formula; symmetry; method; ħω at interband Im ε = 1 (best-conducting or mean polarization) [eV]
CuPtAsS2; Cmc21; r2SCAN+rVV10, for the best-conducting or the mean polarisation; 0.60